Computed values

- Ti2Ta4C3S3 (space group C2/c, #15): hybrid DFT (HSE06) calculated band gap Eg 0.0 eV
- Ni3Ti3Te2O16 (space group Cm, #8): hybrid DFT (HSE06) calculated band gap Eg 1.6 eV
- Ag2HgSnTe2S2 (space group C2, #5): r2SCAN+rVV10 calculated band gap Eg 0.2 eV
- Ag7Al2 (space group P-3m1, #164): DFT (r2SCAN) calculated band gap Eg 0.0 eV
- Ga5AlAs4Sb2 (space group P3m1, #156): DFT (r2SCAN) (remark: doubtful: the gap is so narrow that the bands may be crossed or inverted) calculated band gap Eg 0.0 eV
- YTiN2 (space group R-3m): DFT (r2SCAN) calculated band gap Eg 0.0 eV
- SiAsN (space group P213): hybrid DFT (HSE06) calculated band gap Eg 1.6 eV
- ZrTaMo2S8 (space group Pmm2, #25): r2SCAN+rVV10 calculated band gap Eg 0.0 eV
- TaTi2N3 (space group Amm2, #38): hybrid DFT (HSE06) calculated band gap Eg 0.0 eV
- Ca3Pd8Cu (space group R3m): DFT (r2SCAN) calculated band gap Eg 0.0 eV
- Cu8NiGa7O16 (space group P1, #1): DFT (r2SCAN) calculated band gap Eg 0.0 eV
- NbVPt4 (space group Pmmm, #47): DFT (r2SCAN) calculated band gap Eg 0.0 eV
- La4ScGaAl2O12 (space group R-3, #148): hybrid DFT (HSE06) calculated band gap Eg 5.9 eV
- SrAl2C2 (space group P-3m1), +2.4% biaxial strain in the (0001) plane: DFT (r2SCAN) calculated band gap Eg 0.7 eV
- K4RuH6 (space group R-3c, #167): hybrid DFT (HSE06) calculated band gap Eg 2.3 eV
- C5H6Br2N2 (space group Cmce, #64): hybrid DFT (HSE06) calculated band gap Eg 3.8 eV
- ordered Mg0.5Hg0.25Cd0.25Se (space group I-42m, #121): GW (G₀W₀@r2SCAN) calculated band gap Eg 2.4 eV
- BaYNiO4 (space group P212121, #19): r2SCAN+U calculated band gap Eg 0.7 eV
- MgNi2O4 (space group P-1, #2): r2SCAN+U calculated band gap Eg 0.6 eV
- LiAgZnSiSe3Te (space group P1, #1): HISS+SOC calculated band gap Eg 2.2 eV
- TiP2O6F2 (space group P-3m1, #164), +0.75% biaxial strain in the (0001) plane: HSE06+D3 calculated band gap Eg 4.1 eV
- NbTiMoS6 (space group P3m1, #156), +2% biaxial strain in the (0001) plane: HSE06+D3(BJ) calculated band gap Eg 0.0 eV
- PbO (space group Fm-3m, #225): DFT (r2SCAN) calculated band gap Eg 0.0 eV [observed: PbO (phase not stated): band gap = 1.9 eV (298 K)]
- Mn6S4SeTe (space group Cm), +1.5% uniaxial strain along [001], other dimensions held: DFT (r2SCAN) (remark: not the ground state) calculated band gap Eg 0.5 eV